First-principles data

1. Cs2SrPb2Se4 (C2/m, monoclinic): DFT-PBEsol (remark: without LO-TO splitting) highest Γ-point phonon frequency 176 cm^-1